DFT results

| Compound | Space group | Case | Functional | Result |
|---|---|---|---|---|
| ZnGa2Te3S | No. 1 | free holes | r2SCAN + SOC | largest ratio of power factor to scattering time at 300 K with a thermopower of at least 100 μV/K in magnitude 5.1 ×10¹⁰ W/(m K² s) |
| wurtzite indium phosphide | No. 186 | CB electrons | HSE06 + SOC | maximum power factor per unit relaxation time (PF/τ) at 300 K 1.2 ×10¹⁰ W/(m K² s); maximum power factor per unit relaxation time (PF/τ) at 600 K 5.3 ×10¹⁰ W/(m K² s); maximum power factor per unit relaxation time (PF/τ) at 900 K 17 ×10¹⁰ W/(m K² s) |
| BaSr2As4 | No. 43 | free holes | HSE06 + SOC | maximum power factor per unit relaxation time (PF/τ) at 300 K 12 ×10¹⁰ W/(m K² s); maximum power factor per unit relaxation time (PF/τ) at 600 K 21 ×10¹⁰ W/(m K² s); maximum power factor per unit relaxation time (PF/τ) at 900 K 25 ×10¹⁰ W/(m K² s) |
| BTe | R-3m | electrons | HSE06 + SOC | maximum power factor per unit relaxation time (PF/τ) at 300 K 45 ×10¹⁰ W/(m K² s); maximum power factor per unit relaxation time (PF/τ) at 600 K 98 ×10¹⁰ W/(m K² s); maximum power factor per unit relaxation time (PF/τ) at 900 K 150 ×10¹⁰ W/(m K² s) |